Calculated properties

Q: What does r²SCAN+rVV10 give for C12H10Dy2O16 in P-1?
A: The single-crystal elastic constant C44 is 45.2 GPa, the single-crystal elastic constant C55 is 21.2 GPa, the single-crystal elastic constant C66 is 36.1 GPa, the single-crystal elastic constant C14 is 10.9 GPa, the single-crystal elastic constant C15 is -11.8 GPa and the single-crystal elastic constant C16 is 7.1 GPa.

Task: estimate the r2SCAN result for silver titanium sulfide (AgTi3S6) in P-31c.
Answer: single-crystal elastic constant C11 145 GPa, single-crystal elastic constant C12 37.0 GPa, single-crystal elastic constant C13 23.4 GPa, single-crystal elastic constant C33 61.0 GPa, single-crystal elastic constant C44 11.6 GPa and single-crystal elastic constant C15 1.0 GPa

Task: estimate the r²SCAN+U result for indium chromium fluoride (InCr2F6) in C2.
Answer: single-crystal elastic constant C11 63.8 GPa, single-crystal elastic constant C12 36.7 GPa, single-crystal elastic constant C13 22.4 GPa, single-crystal elastic constant C22 66.2 GPa, single-crystal elastic constant C23 21.2 GPa and single-crystal elastic constant C33 32.9 GPa

Task: estimate the r2SCAN result for thallium aluminum molybdenum oxide (TlAlMo2O8) in P-3m1.
Answer: single-crystal elastic constant C11 135 GPa, single-crystal elastic constant C12 59.8 GPa, single-crystal elastic constant C13 19.6 GPa, single-crystal elastic constant C33 38.2 GPa, single-crystal elastic constant C44 22.4 GPa and single-crystal elastic constant C14 0.2 GPa

Task: estimate the r2SCAN result for scandium ruthenium rhodium boride (ScRuRh2B) in P4/mmm.
Answer: single-crystal elastic constant C11 449 GPa, single-crystal elastic constant C12 106 GPa, single-crystal elastic constant C13 101 GPa, single-crystal elastic constant C33 456 GPa, single-crystal elastic constant C44 102 GPa and single-crystal elastic constant C66 94.7 GPa

Task: estimate the r2SCAN result for O25PTa9 in I-4.
Answer: single-crystal elastic constant C16 -75.6 GPa

Task: estimate the r2SCAN result for the Ca-Mg-Ag compound CaMg11Ag in C2/m.
Answer: single-crystal elastic constant C11 78.4 GPa, single-crystal elastic constant C12 20.1 GPa, single-crystal elastic constant C13 20.1 GPa, single-crystal elastic constant C22 70.3 GPa, single-crystal elastic constant C23 31.0 GPa and single-crystal elastic constant C33 68.2 GPa

Task: estimate the r²SCAN+rVV10 result for C12H28Br12Cu6N4Pb in R-3.
Answer: single-crystal elastic constant C15 -0.8 GPa

Task: estimate the r2SCAN result for the Mn-Pd-Cu compound MnPd4Cu4 in I4/mmm.
Answer: single-crystal elastic constant C11 259 GPa, single-crystal elastic constant C12 90.4 GPa, single-crystal elastic constant C13 141 GPa, single-crystal elastic constant C33 210 GPa, single-crystal elastic constant C44 85.0 GPa and single-crystal elastic constant C66 30.1 GPa

Q: What does r2SCAN give for Al9BO19Si2 in Cm?
A: The single-crystal elastic constant C11 is 249 GPa, the single-crystal elastic constant C12 is 119 GPa, the single-crystal elastic constant C13 is 106 GPa, the single-crystal elastic constant C22 is 381 GPa, the single-crystal elastic constant C23 is 138 GPa and the single-crystal elastic constant C33 is 244 GPa.

Task: estimate the r2SCAN result for Ca5Ga4 in C2/m.
Answer: single-crystal elastic constant C46 3.6 GPa

Task: estimate the r²SCAN+rVV10 result for C18H26N2O20Yb2 in P-1.
Answer: single-crystal elastic constant C45 -5.4 GPa, single-crystal elastic constant C46 2.8 GPa and single-crystal elastic constant C56 -3.4 GPa